* GaPdHf (space group P-6m2): PBEsol unit cell volume 49.86 Å³, number of atoms in the cell 3
* Sn3B4O12 (space group R-3): r2SCAN+rVV10 unit cell volume (hexagonal axes) 601.9 Å³, number of atoms in the cell 57, volume per atom 10.56 Å³
* Si3C (space group R3m): Tersoff (force field) unit cell volume (hexagonal axes, Z = 3) 173.1 Å³
* body-centered cubic titanium: PBEsol volume of the conventional unit cell (2 atoms) 33.16 Å³